Simulation summary

According to DFT (r2SCAN), BaNiO2 (Cmcm) has a calculated minimum direct band gap of 0.85 eV.
At the hybrid DFT (HSE06) level, Mg3Ga2Cl8 (C2/m) shows a calculated minimum direct band gap of 4.94 eV and a calculated Eg (with SOC) of 4.93 eV.
At the hybrid DFT (HSE06) level, Mo5Cu4O17 (P-1) shows a calculated minimum direct band gap of 1.99 eV, a calculated Eg (with SOC) of 1.97 eV, a density of 5.16 g/cc and an energy relative to competing phases of 35 meV/atom.
In the lab, Sr3Ga2As4 (C2/c) shows a density of 4.847 g/cm³ (single crystal, 200 K, calculated from X-ray cell). At the hybrid DFT (HSE06) level, Sr3Ga2As4 (C2/c) shows a calculated minimum direct band gap of 1.46 eV, a calculated Eg (with SOC) of 1.31 eV, a density of 4.77 g/cc and an energy relative to competing phases of -6 meV/atom.
According to DFT (r2SCAN), HgB12H12 (C2/c) has a calculated minimum direct band gap of 2.69 eV and a calculated Eg (with SOC) of 2.68 eV.
At the hybrid DFT (HSE06) level, CsC4O2N2H3S (C2/m) shows a calculated minimum direct band gap of 4.17 eV and a calculated Eg (with SOC) of 4.14 eV.
At the hybrid DFT (HSE06) level, Ag2GeTe2S (Cmc21) shows a calculated minimum direct band gap of 0.86 eV.
At the hybrid DFT (HSE06) level, Ga2NiSe4 (P-3m1) shows a calculated minimum direct band gap of 1.70 eV.
According to hybrid DFT (HSE06), Sr5O4 (I4/m) has a calculated minimum direct band gap of 1.46 eV.
According to hybrid DFT (HSE06), FeMoO4Cl (P4/nmm) has a calculated minimum direct band gap of 3.49 eV.
According to hybrid DFT (HSE06), Rb3LiB4F16 (Pm) has a calculated minimum direct band gap of 9.74 eV.
According to hybrid DFT (HSE06), Zn2AgBO4 (I-42m) has a calculated minimum direct band gap of 3.11 eV.